Computed values

AlInAu2Sc2Li2 [No. 115] was studied in DFT (r2SCAN), where its field gradient Vzz (Li) equals 0.022 ×10²¹ V/m², its field gradient's asymmetry (Li) equals 0.66, its quadrupole coupling size (Li) equals 0.021 MHz, its highest NQR line (Li) equals 0.011 MHz, its field gradient Vzz (In) equals 0.25 ×10²¹ V/m² and its field gradient's asymmetry (In) equals 0.00.